DFT results

compound; space group; theory; result
LuIn2Te2S2; Cm; HSE06; unit cell volume (Z = 2) 397.2 Å³
ZrRuSi; Imm2; PBEsol; "unit cell volume 193.9 Å³; number of atoms in the cell 12"
BaPtCd3; I4mm; r2SCAN+D3(BJ); cell volume V (Z = 2) 253.9 Å³
Zn2SbI; P3m1; PBE+D3; "volume of the unit cell 125.4 Å³; number of formula units Z 1; volume per atom 31.36 Å³"
KMg4SbBi2; P4/mmm; WC; "unit cell volume 248.7 Å³; number of formula units Z 1"
Ti4Ru5Zn; P4/mmm; r2SCAN; volume of the conventional unit cell (Z = 1) 142.1 Å³
Fe4Co; I4/mmm; r2SCAN; volume of the conventional unit cell (Z = 2) 115.4 Å³
GeBiSbTe4; I-4m2; PBE; unit cell volume (14 atoms) 466.6 Å³
PbMgSeTe; R3m; SevenNet-l3i5 (machine-learned potential); "volume of the conventional unit cell (hexagonal axes) 340.5 Å³; number of formula units Z 3"
Hf2ZrIrN; Cmcm; PBEsol; "unit-cell volume 322.9 Å³; number of formula units Z 4"
GaS; F-43m; PBE+D3(BJ); "unit cell volume 198.8 Å³; number of formula units Z 4; volume per atom 24.84 Å³"
Bi3(TeO6)(BO3); P6_3; PBE+D3; volume of the unit cell (28 atoms) 395.4 Å³